DFT results

At the DFT (LDA) level, monoclinic Ge4SSe2Te in Pm, No. 6 shows a unit cell volume of 179.9 Å³ and a number of formula units Z of 1.

At the r2SCAN+rVV10 level, cubic CdZn3Se4 in P-43m, No. 215 shows a volume of the conventional unit cell of 190.6 Å³ and a number of atoms in the cell of 8.

At the DFT-PBE level, rhombohedral PbSi6C4Ge3 in R3m, No. 160 shows a volume of the unit cell (hexagonal axes) of 636.4 Å³ and a number of formula units Z of 3.

According to r2SCAN+rVV10, tetragonal Ga2BiSb in I-42d, No. 122 has a unit-cell volume of 478.7 Å³ and a number of atoms in the cell of 16.

At the DFT-PBE level, rhombohedral Mg3ZnO4 in R-3m, No. 166 shows a unit cell volume (hexagonal axes) of 238.3 Å³, a number of atoms in the cell of 24 and a volume per atom of 9.929 Å³.

According to AM05, InGaBP3 in P3m1 has a unit-cell volume (Z = 1) of 113.4 Å³.

At the DFT (r2SCAN) level, hexagonal CoMoN2 in P63/mmc, No. 194 shows a cell volume V of 76.32 Å³, a number of formula units Z of 2 and a volume per atom of 9.540 Å³.

According to DFT-PBE, trigonal RhCo2 in P-3m1, No. 164 has a volume of the conventional unit cell (Z = 1) of 37.01 Å³.